| formula | symmetry | theory | remark | result |
|---|---|---|---|---|
| orthorhombic WB₂ | Pmmn | DFT (r2SCAN) | - | unit cell volume 57.14 Å³; number of atoms in the cell 6; volume per atom 9.524 Å³ |
| monoclinic BiSb₅Te₉ | Cm | r²SCAN+D3(BJ) | - | unit cell volume 993.5 Å³; number of atoms in the cell 30; volume per atom 33.12 Å³ |
| cubic TiCu₃ | Pm3̄m | EAM (force field) | - | unit cell volume (Z = 1) 52.83 Å³ |
| ordered Hf₀.₅Zr₀.₅O₂ | I4₁/a | DFT-PBE | - | unit cell volume 273.3 Å³; number of atoms in the cell 24 |
| triclinic NbSeSCl₂ | P1̄ | r²SCAN+rVV10 | - | unit cell volume (10 atoms) 230.7 Å³ |
| orthorhombic KGd₂AgS₄ | Cmcm | DFT (r2SCAN) | - | unit cell volume 784.3 Å³; number of formula units Z 4; volume per atom 24.51 Å³ |
| monoclinic Zr₃AsTe₃ | P2₁/m | r²SCAN+rVV10 | - | unit cell volume (14 atoms) 363.0 Å³; volume per atom 25.93 Å³ |
| trigonal FrKNaAuTe₂ | P3m1 | DFT-PBEsol | - | unit cell volume 210.5 Å³; number of atoms in the cell 6 |
| orthorhombic ZnMoSeO₆ | P2₁2₁2 | r²SCAN+rVV10 | - | unit cell volume 220.5 Å³; number of atoms in the cell 18 |
| trigonal Cs₃BaCa₂Cl₉ | P3̄m1 | r²SCAN+rVV10 | - | unit cell volume (Z = 1) 512.8 Å³ |
| SrMgZnN2 | I4mm | SevenNet-l3i5 (machine-learned potential) | - | unit cell volume (10 atoms) 164.1 Å³ |
| cubic Mg₆NPSb₂ | Fm3̄m | r²SCAN+rVV10 | - | unit cell volume (Z = 4) 767.1 Å³; volume per atom 19.18 Å³ |
| trigonal GeY₂Sb₂Te₇ | P3m1 | DFT (LDA) | - | unit cell volume (Z = 1) 366.0 Å³; volume per atom 30.50 Å³ |
| cubic SnPo | F4̄3m | DFT (LDA) | - | unit cell volume 366.3 Å³; number of atoms in the cell 8 |
| monoclinic PdRhO₄ | P2/m | DFT (r2SCAN) | - | unit cell volume (Z = 1) 62.46 Å³ |
| InGa2N3 | Cm | DFT-PBE | - | unit cell volume 315.0 Å³; number of atoms in the cell 24 |
| tetragonal CaPdGa₂Ge | I4mm | DFT (r2SCAN) | - | unit cell volume 190.9 Å³; number of atoms in the cell 10; volume per atom 19.09 Å³ |
| HgS | Pm-3m | DFT-PBEsol | - | unit cell volume 38.98 Å³; number of atoms in the cell 2; volume per atom 19.49 Å³ |
| tetragonal ScCuCr₂S₄ | P4/mmm | DFT (r2SCAN) | - | unit cell volume 133.3 Å³; number of formula units Z 1; volume per atom 16.67 Å³ |
| A15 V3Ir | Pm-3n | CHGNet 0.3.0 (machine-learned potential) | - | unit cell volume (Z = 2) 109.5 Å³ |
| rhombohedral MgCd₅ZnTe₇ | R3m | MACE-MPA-0 (machine-learned potential) | - | unit cell volume (hexagonal axes, Z = 3) 1489 Å³ |
| Hf2TiSe3Te3 | P3m1 | rev-vdW-DF2 | - | unit cell volume (Z = 1) 243.3 Å³; volume per atom 27.04 Å³ |
| Sc3NiAl4Si | P-6 | DFT (r2SCAN) | - | unit cell volume 152.7 Å³; number of atoms in the cell 9; volume per atom 16.97 Å³ |
| cubic PbSiO₃ | Pm3̄m | B3PW91 | - | unit cell volume (Z = 1) 51.17 Å³; volume per atom 10.23 Å³ |
| cubic Ag₃Sn | Fm3̄m | SCAN | - | unit cell volume 299.8 Å³; number of formula units Z 4 |
| Ba8In2Ge | C2/m | DFT (r2SCAN) | - | unit cell volume 996.8 Å³; number of atoms in the cell 22; volume per atom 45.31 Å³ |
| orthorhombic ZrCo₂In | Immm | HISS | doubtful | unit cell volume (Z = 2) 133.5 Å³ |
| monoclinic HfMoSb₄ | Cm | HSEsol | - | unit cell volume (Z = 2) 265.1 Å³ |
| monoclinic Tl₄P₂O₇ | C2/c | DFT (r2SCAN) | - | unit cell volume 1003 Å³; number of formula units Z 4 |
| monoclinic In₇P₂As₃Sb₂ | Cm | PET-OMat-S (machine-learned potential) | - | unit cell volume (28 atoms) 854.9 Å³ |
| orthorhombic ZrAgZn₁₄ | Amm2 | DFT (r2SCAN) | - | unit cell volume 489.0 Å³; number of formula units Z 2; volume per atom 15.28 Å³ |
| perovskite LaYO₃ | - | DFT (r2SCAN) | - | unit cell volume (20 atoms) 305.6 Å³ |